BC₃Ru₂ in Fmm2 by PBEsol -> unit cell volume (48 atoms) 416.7 Å³, volume per atom 8.680 Å³
cesium copper palladium fluoride (CsCuPdF₆) in Imma by r2SCAN -> unit cell volume (36 atoms) 578.9 Å³, volume per atom 16.08 Å³
lithium tin sulfide (Li₂SnS₃) in Imm2 by r2SCAN -> unit cell volume (Z = 2) 264.4 Å³, volume per atom 22.04 Å³
BOF (boron fluoride oxide) in P4₂/m by r²SCAN+rVV10 -> unit cell volume 104.6 Å³, number of atoms in the cell 12
tetragonal triuranium silicide by optB88-vdW -> unit cell volume (16 atoms) 313.8 Å³
CHfN₂Ti₂ in P3m1 by PBE -> unit cell volume (Z = 1) 63.35 Å³, volume per atom 10.56 Å³
intermetallic HfTiAg₄Al₂ in P-6m2 by BEEF-vdW -> unit cell volume 147.2 Å³, number of formula units Z 1
Ca2Fe2Si2C in C2/m by r2SCAN -> unit cell volume 224.3 Å³, number of formula units Z 2
Ga₂Mo₃O₁₂ (gallium(III) molybdate) in R-3c by r²SCAN+U -> unit cell volume (hexagonal axes, 102 atoms) 1732 Å³, volume per atom 16.98 Å³
AsO₈VY₂ in I-4m2 by PBEsol -> unit cell volume (Z = 2) 316.0 Å³
rubidium potassium aluminum fluoride (RbKAlF₅) in Pmmm by SevenNet-0 (machine-learned potential) -> unit cell volume (8 atoms) 143.9 Å³
barium iridium oxide (Ba₂IrO₄) in I4/mmm by TM -> unit cell volume (14 atoms) 214.9 Å³, volume per atom 15.35 Å³
Se₈SiV₄ in F-43m by r2SCAN -> unit cell volume (52 atoms) 1094 Å³
Ba3As2Sb in P-62m by HSE06 -> unit cell volume 462.0 Å³, number of formula units Z 2
gold tin bromide (Au₂SnBr₈) in C2/m by rev-vdW-DF2 -> unit cell volume (22 atoms) 698.9 Å³
layered lithium cobalt dioxide in R-3m by MACE-MPA-0 (machine-learned potential) -> unit cell volume (hexagonal axes) 102.0 Å³, number of formula units Z 3